{"formula": "tetragonal CdAs₂", "sg": "No. 98", "xc": "DFT-r2SCAN", "shear modulus G [GPa]": 21.9, "Young's modulus of elasticity [GPa]": 56.5}
{"formula": "tetragonal Ga₆PdY", "sg": "No. 123", "xc": "DFT-r2SCAN", "shear modulus G [GPa]": 19.0, "Young's modulus of elasticity [GPa]": 53.3, "negative ratio of transverse to axial strain": 0.40, "crystallographic density D_x [g cm⁻³]": 6.96, "modulus of hydrostatic compression [GPa]": 88.4, "universal elastic anisotropy index": 0.20}
{"formula": "tetragonal Cu₂CaBa₂Tl₂O₈", "sg": "No. 139", "xc": "DFT-r2SCAN", "shear modulus G [GPa]": 49.6, "Young's modulus of elasticity [GPa]": 126, "negative ratio of transverse to axial strain": 0.27, "crystallographic density D_x [g cm⁻³]": 7.33, "modulus of hydrostatic compression [GPa]": 92.9, "universal elastic anisotropy index": 0.20, "observed": "density = 7.46 g/cm³ (2212, theoretical density of ideal crystal), bulk modulus = 120 GPa (adiabatic)"}
{"formula": "monoclinic Ga₃Ag₂Ba₂", "sg": "No. 12", "xc": "DFT-r2SCAN", "shear modulus G [GPa]": 18.5, "Young's modulus of elasticity [GPa]": 47.4, "negative ratio of transverse to axial strain": 0.28, "crystallographic density D_x [g cm⁻³]": 6.43, "modulus of hydrostatic compression [GPa]": 34.3, "universal elastic anisotropy index": 1.2}